Calculated properties

YOF (0001) (R-3m)/ScAlN2 (010) (Pmc21) [wurtzite (10-10)]; r²SCAN+rVV10 with HSE06 band edges; VBO (YOF relative to ScAlN2) -2.93 eV; CBO (YOF relative to ScAlN2) -0.48 eV